First-principles data

Task: estimate the SevenNet-l3i5 (machine-learned potential) result for the Ta-Zn-Al compound Ta2ZnAl in I4/mmm.
Answer: formation energy -0.17 eV per atom